First-principles data

Compound & Symmetry & Theory & Result \\
\hline
C₁₇H₁₅N₃OS & #2 & r²SCAN+rVV10 & E_hull 220 meV per atom; cohesion energy 5.07 eV/atom; mass density 1.51 g cm⁻³ \\
ZnInGaTe2Se2 & C2 & r²SCAN+rVV10 & E_hull 28 meV per atom; cohesion energy 3.13 eV/atom; mass density 5.47 g cm⁻³; ΔE_f with SOC -0.584 eV/atom \\